Ti₂TaS₅Se (P3m1, no. 156); LDA; volume of the unit cell: 163.6 Å³; number of formula units Z: 1; volume per atom: 18.18 Å³
face-centered cubic Cu; rev-vdW-DF2; volume of the unit cell (4 atoms): 47.72 Å³
PtMn (P4/mmm, no. 123); B3LYP; volume of the unit cell: 31.42 Å³; number of formula units Z: 1
A15 Mo₃Ge (Pm3̄n, no. 223); LDA; volume of the unit cell (8 atoms): 116.8 Å³
γ-AlCsF₄; r²SCAN; volume of the unit cell: 1261 Å³; number of atoms in the cell: 72
InS (Fm3̄m, no. 225); GGA-PBEsol; volume of the unit cell (8 atoms): 174.7 Å³
CuSbF4 (R-3m); TPSS; volume of the unit cell (hexagonal axes, 18 atoms): 245.4 Å³
InVO4 (I41/a); GGA-PBEsol; volume of the unit cell (Z = 4): 262.1 Å³
PdCa₃Si₃ (C2/m, no. 12); r²SCAN; volume of the unit cell: 606.2 Å³; number of atoms in the cell: 28; volume per atom: 21.65 Å³
Ag2Pd3O8 (C2/m); r²SCAN; volume of the unit cell: 323.4 Å³; number of atoms in the cell: 26; volume per atom: 12.44 Å³
Fe₂Li₃HP₄O₁₄ (P1̄, no. 2); r²SCAN+U; volume of the unit cell: 273.1 Å³; number of atoms in the cell: 24
InGaAl2Sb4 (R3m); GGA-PBEsol; volume of the unit cell (hexagonal axes): 730.3 Å³; number of formula units Z: 3; volume per atom: 30.43 Å³
CoNi5Cu2Al8 (Cmmm); GGA-PBE; volume of the unit cell: 393.3 Å³; number of atoms in the cell: 32
Zn₃CdS₂Se₂ (Amm2, no. 38); PET-OMat-S (machine-learned potential); volume of the unit cell: 373.2 Å³; number of atoms in the cell: 16
CuPt-ordered GaInP₂ (R3m, no. 160); GGA-PBEsol; volume of the unit cell (hexagonal axes): 272.4 Å³; number of formula units Z: 3
AlGaSb₂ (P3m1, no. 156); LDA; volume of the unit cell: 113.5 Å³; number of formula units Z: 1; volume per atom: 28.37 Å³